We ran PET-OMAD-S (machine-learned potential) on orthorhombic trititanium aluminide (Ti3Al) (Pmmn) and found that its lowest zone-centre optic mode frequency (negative when imaginary) is 113.7 1/cm, its directionally averaged linear coefficient of thermal expansion (CTE) at room temperature is 8.699 10⁻⁶/K, its Grüneisen coefficient at a temperature of 300 K is 1.254, its heat capacity C_p at room temperature is 91.32 J/(mol K) and its S at 298.15 K is 103.96 J/(mol K). Experimentally, Ti3Al (P63/mmc) has a linear thermal expansion coefficient of 12 10⁻⁶/K (296 to 1273 K).
When trigonal TaMo3C2N2 (P3m1) is calculated with PBEsol+DMFT, the Sommerfeld parameter γ is 5.736 mJ/(mol K²).
We ran r²SCAN+rVV10 on monoclinic NiMnSe4 (P2/m) and found that its energy above the convex hull is 42 meV per atom, its cohesive energy E_c is 3.67 eV per atom, its DOS at E_F is 0.33 per eV per atom, its bare linear specific-heat coefficient γ_b is 4.68 mJ/(mol K²) and its calculated density is 5.85 g/cm3.
We ran r2SCAN meta-GGA on orthorhombic CrAu14Zn (Amm2) and found that its energy above the convex hull is 30 meV per atom, its cohesive energy E_c is 3.34 eV per atom, its DOS at E_F is 0.31 per eV per atom, its bare linear specific-heat coefficient γ_b is 11.5 mJ/(mol K²), its calculated density is 17.29 g/cm3 and its E_form (SOC) is -0.036 eV per atom.
When orthorhombic CaCoSi4O10 (Ccce) is calculated with r²SCAN+U, the S_vib(50 K) is 21 J/(mol K), the S_vib(100 K) is 70 J/(mol K), the S_vib(200 K) is 173 J/(mol K), the S_vib(298 K) is 266 J/(mol K), the S_vib(600 K) is 478 J/(mol K) and the S_vib(1000 K) is 662 J/(mol K).
When tetragonal BaAu2BiSb (P4/nmm) is calculated with r²SCAN+rVV10, the energy above the convex hull is 5 meV per atom, the cohesive energy E_c is 3.68 eV per atom, the DOS at E_F is 0.39 per eV per atom, the bare linear specific-heat coefficient γ_b is 4.55 mJ/(mol K²), the calculated density is 10.46 g/cm3 and the E_form (SOC) is -0.630 eV per atom.
When ScRhSb2 (P-3m1) is calculated with r2SCAN meta-GGA, the energy above the convex hull is 65 meV per atom, the cohesive energy E_c is 4.44 eV per atom, the DOS at E_F is 0.40 per eV per atom, the bare linear specific-heat coefficient γ_b is 3.72 mJ/(mol K²), the calculated density is 7.32 g/cm3 and the E_form (SOC) is -0.795 eV per atom.
When black sodalite (Na4Al3Si3O12) is calculated with r2SCAN meta-GGA, the C_V,m at 50 K is 62 J/(mol K), the C_V,m at 100 K is 161 J/(mol K), the C_V,m at 200 K is 293 J/(mol K), the C_V,m at 298 K is 372 J/(mol K), the C_V,m at 600 K is 482 J/(mol K) and the C_V,m at 1000 K is 521 J/(mol K).
We ran self-consistent phonons (a learned potential corrected by r²SCAN+rVV10, on DFT's structure as the potential relaxed it when warm) on triclinic Ag2Mg5Cd3I18 (P1) and found that its vibrational entropy at 300 K by SCPH in a potential corrected to r2SCAN is 1336 J/(mol K), its F_vib(300 K, SCPH, r2SCAN-corrected MLIP) is -69.0 meV per atom and its anharmonicity score σ^A at room temperature from SCPH using an r2SCAN+rVV10-corrected MLIP is 0.35.
When tetragonal vanadium diphosphide (VP2) (I4/mcm) is calculated with r2SCAN meta-GGA, the energy above the convex hull is 134 meV per atom, the cohesive energy E_c is 4.34 eV per atom, the DOS at E_F is 0.17 per eV per atom, the bare linear specific-heat coefficient γ_b is 1.23 mJ/(mol K²) and the calculated density is 4.51 g/cm3. In experiments on VP2 (C2/m), the density is 4.557 g/cm³ (X-ray).
We ran r2SCAN meta-GGA on CaNi2Pt3 (P6/mmm) and found that its energy above the convex hull is 63 meV per atom, its cohesive energy E_c is 5.24 eV per atom, its DOS at E_F is 0.58 per eV per atom, its bare linear specific-heat coefficient γ_b is 8.22 mJ/(mol K²), its calculated density is 12.54 g/cm3 and its E_form (SOC) is -0.494 eV per atom.
We ran PBEsol+DMFT on trigonal VTaP2 (P-3m1) (in the unit cell of VWP2) and found that its Sommerfeld parameter γ is 6.132 mJ/(mol K²).
When tetragonal Ta4NiSi (P4/mcc) is calculated with r2SCAN meta-GGA, the energy above the convex hull is 53 meV per atom, the cohesive energy E_c is 7.30 eV per atom, the DOS at E_F is 0.69 per eV per atom, the bare linear specific-heat coefficient γ_b is 9.78 mJ/(mol K²), the calculated density is 14.23 g/cm3 and the E_form (SOC) is -0.453 eV per atom.
We ran r²SCAN+rVV10, harmonic on monoclinic AgCdAlTe3 (Cm) and found that its first phonon band gap edge ratio from r2SCAN (upper/lower, 1 when there is no gap) is 1.48, its r2SCAN ZPE is 23.9 meV per atom and its vibrational entropy S_vib at 298 K (r2SCAN) is 264.6 J/(mol K).
When orthorhombic lanthanum dialuminide (LaAl2) (Imma) is calculated with r2SCAN meta-GGA, the energy above the convex hull is 56 meV per atom, the cohesive energy E_c is 4.19 eV per atom, the DOS at E_F is 0.67 per eV per atom, the bare linear specific-heat coefficient γ_b is 4.77 mJ/(mol K²) and the calculated density is 4.43 g/cm3. Experiment gives LaAl2 (Fd-3m) a density of 4.74 g/cm³ (X-ray density). Experiment gives LaAl2 (cubic Laves, Fd-3m) a Sommerfeld coefficient of 11.01 mJ/(mol K²) (specific heat).
We ran PBEsol+DMFT on orthorhombic ReFeP (Pnma) and found that its Sommerfeld parameter γ is 4.428 mJ/(mol K²).
When La2IrGe3 (Fmmm) is calculated with r2SCAN meta-GGA, the energy above the convex hull is 0.0 meV per atom, the cohesive energy E_c is 5.37 eV per atom, the DOS at E_F is 0.32 per eV per atom, the bare linear specific-heat coefficient γ_b is 4.50 mJ/(mol K²), the calculated density is 8.27 g/cm3 and the E_form (SOC) is -0.932 eV per atom.
We ran PBEsol+DMFT on cubic ScZrRu2 (Fm-3m) and found that its Sommerfeld parameter γ is 4.196 mJ/(mol K²).
We ran r²SCAN+U on TiTaVO6 (P42nm) and found that its C_V,m at 50 K is 20.7 J/(mol K), its C_V,m at 100 K is 61.2 J/(mol K), its C_V,m at 200 K is 131.4 J/(mol K), its C_V,m at 298 K is 169.2 J/(mol K), its C_V,m at 600 K is 207.0 J/(mol K) and its C_V,m at 1000 K is 217.8 J/(mol K).
When amorphous Al0.57Ti0.29Hf0.14Ox is calculated with r²SCAN+rVV10 (remark: a learned potential made the glass), the S_vib(300 K) is 1.82 k_B per atom and the zero-point energy (ZPE) is 82.8 meV per atom.
When orthorhombic Ba2Pd2Si (Fdd2) is calculated with r2SCAN meta-GGA, the energy above the convex hull is 38 meV per atom, the cohesive energy E_c is 4.07 eV per atom, the DOS at E_F is 0.10 per eV per atom, the bare linear specific-heat coefficient γ_b is 1.20 mJ/(mol K²) and the calculated density is 6.61 g/cm3.
We ran r2SCAN meta-GGA on monoclinic Mo2Mn4Ga3C3 (C2/c) and found that its energy above the convex hull is 45 meV per atom, its cohesive energy E_c is 4.77 eV per atom, its DOS at E_F is 0.37 per eV per atom, its bare linear specific-heat coefficient γ_b is 10.4 mJ/(mol K²) and its calculated density is 7.38 g/cm3.
We ran r2SCAN meta-GGA on orthorhombic GaAl5P6 (C222) and found that its lowest zone-centre optic mode frequency (negative when imaginary) is 121.4 1/cm, its directionally averaged linear coefficient of thermal expansion (CTE) at room temperature is 3.564 10⁻⁶/K, its Grüneisen coefficient at a temperature of 300 K is 0.579, its heat capacity C_p at room temperature is 248.2 J/(mol K) and its S at 298.15 K is 251.6 J/(mol K).
When orthorhombic NiTeSe (Pmn2_1) is calculated with PBEsol+DMFT, the Sommerfeld parameter γ is 4.095 mJ/(mol K²).